First-principles data

FeB-type MnB (Pnma)
functional: r²SCAN0
magnetic moment: 1.68 μB/atom
expt.: saturation moment per atom = 0.96 μB

Ca2PtAu (P21/m)
functional: r²SCAN
states at the Fermi level per eV per atom of its element (Ca 3d): 0.24
states at the Fermi level per eV per atom of its element (Pt 5d): 0.10
states at the Fermi level per eV per atom of its element (Au 5d): 0.030

WO₃ (1̄01) (monoclinic tungsten trioxide structure)/Ni (001) interface
functional: r²SCAN+rVV10 with HSE06 band edges
electron barrier: 0.06 eV

MgMn2O(PO4)2 (Pnma)
functional: r²SCAN+U shifted to the HSE06 gap
refractive index at 589 nm (along a): 1.92
refractive index at 589 nm (along b): 2.06
refractive index at 589 nm (along c): 1.88

Li₂TlCrBr₆ (#146)
functional: r²SCAN+U+rVV10
site moments (Cr): 2.92 μB

BaSrMnZn₂As₂O₂ (#107), -0.5% isotropic strain within the (001) plane
functional: r²SCAN
lattice constant a: 4.159 Å
lattice constant c: 19.21 Å
density: 5.921 g/cm³
mean distance to the nearest neighbour: 2.427 Å
shortest distance from Sr to its first shell of neighbours: 2.617 Å
longest distance from Sr to its first shell of neighbours: 2.617 Å

SrS₂ (#140), holes
functional: HSE06 + spin-orbit coupling
Seebeck coefficient at 300 K (doping 1e+18 per cm³): 443 μV/K
Seebeck coefficient at 300 K (doping 1e+19 per cm³): 250 μV/K
Seebeck coefficient at 300 K (doping 1e+20 per cm³): 93 μV/K
Seebeck coefficient at 300 K (doping 1e+21 per cm³): 30 μV/K

β-W
functional: GGA-PBEsol
calculated band gap: 0.00 eV
expt.: band gap = 0 eV (β, a metal, no gap)